face-centered cubic Pt (100)/tetragonal PbClF (001) stack; r2SCAN+rVV10 with HSE06 band edges (remark: this method failed a lab check: a barrier's change between two metals on one substrate); n-type SBH: 1.53 eV; p-type SBH: 2.76 eV
orthorhombic CuPd6Ni2 (No. 69); r²SCAN; magnetic moment per atom: 0.41 Bohr magnetons per atom
orthorhombic Rh2SrB2 (No. 70); r²SCAN; magnetic moment per atom: 0.00 Bohr magnetons per atom
orthorhombic terbium diantimonide (TbSb2) (No. 64); r2SCAN+rVV10; B0: 67 GPa
ilmenite-type nickel titanium oxide, uniaxial strain ∥ [1-100]: +4.5%; r²SCAN (remark: not the ground state); softest optical mode frequency at q = 0 (negative if unstable): 185.3 cm-1
trigonal niobium subcarbide (Nb2C) (No. 164), (10-10) slab, outermost layer Nb, subsurface C; r²SCAN; half the trace of the surface stress tensor (tensile positive): 2.9 N/m
orthorhombic RhTh2B10 (No. 55); r²SCAN; computed energy gap: 0.00 eV
β-Cu2P2O7 (C2/m); r2SCAN+U; average QTAIM charge of Cu: 1.35 e; average QTAIM charge of P: 3.91 e; average QTAIM charge of O: -1.50 e
rhombohedral WNa6O6 (No. 148), temp. 600 K; r²SCAN; κph ∥ a: 2.1 W/(m·K); κL,b: 2.1 W/(m·K); LTC along the c-axis: 1.6 W/(m·K)
tetragonal Rh6WZr (No. 123); r²SCAN; B0: 266 GPa
CdGeN2 (I-42d); HSE06; density: 6.787 g/cc; ⟨dNN⟩: 1.962 Å; cell parameter a: 4.909 Å; unit-cell parameter c: 8.651 Å; mean Ge–neighbor distance (4 nearest neighbors): 1.860 Å
NaTlCaF6 (P42nm); r²SCAN; E_hull: 40 meV atom⁻¹; cohesive energy: 4.13 eV per atom; density: 4.55 g/cc; formation energy per atom including spin-orbit coupling: -2.949 eV per atom
Ca8Ag2Al (C2/m); r²SCAN; imaginary dielectric function ε2 (interband only) at 0.5 eV: 87; imaginary dielectric function ε2 (interband only) at 0.75 eV: 59; imaginary dielectric function ε2 (interband only) at 1 eV: 36; imaginary dielectric function ε2 (interband only) at 1.25 eV: 23; imaginary dielectric function ε2 (interband only) at 1.5 eV: 15; imaginary dielectric function ε2 (interband only) at 2 eV: 8.9
triclinic Cr2Sr6Li2ON8 (No. 2); r²SCAN; me* (18° from [101]): 1.5 m0; electron effective mass at 4° from the normal to the ac plane: 1.9 m0; me* (6° from [10−1]): 3.1 m0
TaNbSn (I4mm); r²SCAN; n(Ta 5d) per atom summed over filled states: 4.0; normalized first moment of the occupied Ta 5d projected density of states about EF: -2.13 eV; n(Nb 4d) per atom summed over filled states: 4.4; normalized first moment of the occupied Nb 4d projected density of states about EF: -2.09 eV; n(Sn 5s) per atom summed over filled states: 1.2; normalized first moment of the occupied Sn 5s projected density of states about EF: -8.49 eV
tetragonal AgMnLaGe2 (No. 119); r²SCAN; intraband plasma frequency: 3.43 eV; √⟨v_F²⟩: 4.94 ×10⁵ m/s; product of resistivity and mean free path: 23.6 ×10⁻¹⁶ Ω m²; lowest Drude plasma frequency: 3.37 eV; largest intraband plasma frequency: 3.55 eV; ρλ product along the best axis: 18.8 ×10⁻¹⁶ Ω m²
Sc4WMn5 (P4/mmm); PET-OMat-S (machine-learned potential); atomic volume: 15.4 Å³/atom
orthorhombic Pt2RhV (No. 38); r²SCAN; n(V 3d) per atom summed over filled states: 3.8; normalized first moment of the occupied V 3d projected density of states about EF: -2.48 eV; n(Rh 4d) per atom summed over filled states: 8.2; normalized first moment of the occupied Rh 4d projected density of states about EF: -3.04 eV; n(Pt 5d) per atom summed over filled states: 8.9; normalized first moment of the occupied Pt 5d projected density of states about EF: -4.16 eV
body-centered cubic Ta (110)/body-centered cubic Na (110), coincidence cell 2; r2SCAN+rVV10; work of separation (WoS): 1.44 J/m²; shortest nearest-neighbor distance across the interface: 3.07 Å; contact potential difference (CPD): 1.99 eV
monoclinic sodium triphosphate (Na5P3O10) (No. 15); r²SCAN (remark: without LO-TO splitting); ω_max(Γ): 1237 cm-1
junction between In0.5625Ga0.4375As and In0.5625Al0.4375As0.75P0.25 grown on InP(001); HSE06 with spin–orbit coupling; CBM of In0.5625Al0.4375As0.75P0.25 relative to In0.5625Ga0.4375As: 0.553 eV; VBM of In0.5625Ga0.4375As relative to In0.5625Al0.4375As0.75P0.25: 0.326 eV; computed band gap Eg of In0.5625Ga0.4375As: 0.601 eV; computed band gap Eg of In0.5625Al0.4375As0.75P0.25: 1.48 eV
cubic SnRuNbLi (No. 216); r²SCAN; me*: 0.42 m0
tetragonal Pt5ZrMg4 (No. 123); r²SCAN; K: 135 GPa
trigonal VNbPaO6 (No. 163); HSE06; computed energy gap: 2.08 eV